compound & symmetry & case & method & remark & result \\
\hline
Y2Ni2Al & Immm & - & r2SCAN & - & PDOS(E$_{F}$) of yttrium 4d orbitals per eV per atom of Y 0.53; PDOS(E$_{F}$) of nickel 3d orbitals per eV per atom of Ni 0.45; PDOS(E$_{F}$) of aluminum 3p orbitals per eV per atom of Al 0.63 \\
Zn$_{2}$PdIrS$_{5}$ & #4 & - & r2SCAN+rVV10 & - & ΔH$_{f}$ -0.62 eV atom⁻¹ \\
MgZnSe$_{2}$ & #160 & - & PBEsol & - & effective mass of electrons 0.13 m0 \\
Ba$_{3}$LaScS$_{6}$ & #167 & - & r2SCAN+rVV10 & - & effective mass of electrons 1.40 m0 \\
KOH·4H$_{2}$O & #14 & - & r2SCAN+rVV10 & without LO-TO splitting & ω$_{max}$(Γ) 3679 cm-1 \\
WSeS & #12 & C2/m atomic arrangement with 65% mixed pairs & HSE06+D3 & - & V/N 19.2 Å³/atom \\
Ca2Rh3Si & P63/mmc & - & r2SCAN & - & absorptive part of the interband relative permittivity at 3 eV 11; absorptive part of the interband relative permittivity at 5 eV 4.8 \\
La$_{5}$Zn$_{2}$Ge & #140 & - & r2SCAN & - & ΔH$_{f}$ -0.42 eV atom⁻¹ \\
SrMgNiGe$_{2}$ & #119 & - & r2SCAN & - & V/N 19.8 Å³/atom \\
Na2LaBiS4 & P2/m & - & OFR2 & - & V/N 23.9 Å³/atom \\
C$_{24}$H$_{24}$N$_{6}$O$_{8}$S$_{2}$Zn & #2 & - & r2SCAN+rVV10 & - & C$_{44}$ 10.9 GPa; C$_{55}$ 22.4 GPa; C$_{66}$ 9.5 GPa; C$_{14}$ -2.4 GPa; C$_{15}$ 6.4 GPa; C$_{16}$ -2.1 GPa \\
Au$_{4}$In$_{2}$SnSb & #69 & - & r2SCAN & - & PDOS(E$_{F}$) of gold 5d orbitals per eV per atom of Au 0.081; PDOS(E$_{F}$) of indium 5s orbitals per eV per atom of In 0.12; PDOS(E$_{F}$) of indium 5p orbitals per eV per atom of In 0.37; PDOS(E$_{F}$) of tin 5s orbitals per eV per atom of Sn 0.092; PDOS(E$_{F}$) of tin 5p orbitals per eV per atom of Sn 0.52; PDOS(E$_{F}$) of antimony 5s orbitals per eV per atom of Sb 0.057 \\